Compound; Space group; System; Method; Remark; Result
YbBi2; Cmcm; -; r2SCAN+rVV10; -; "reflectance (450 nm) 54 %; reflectance (550 nm) 59 %; reflectance (633 nm) 63 %; reflectance (650 nm) 64 %"
MnCuGa; P63/mmc; Fe substituting for Cu, 1 in 12; BEEF-vdW; doubtful; net spin moment of the cell 35.59 μB
CaTiCu₂; P4/mmm; -; MACE-MPA-0 (machine-learned potential); -; "elastic constant C44 30.00 GPa; Poisson's ratio (Hill average) 0.288; longitudinal speed of sound in a polycrystal 4.744 km/s; transverse speed of sound in a polycrystal 2.588 km/s; elastic Debye temperature 326.4 K"
Ba₂GdAlTe₅; P1̄; -; r2SCAN+rVV10; -; sizes of spin moments (with spin-orbit coupling, Gd) 7.00 μB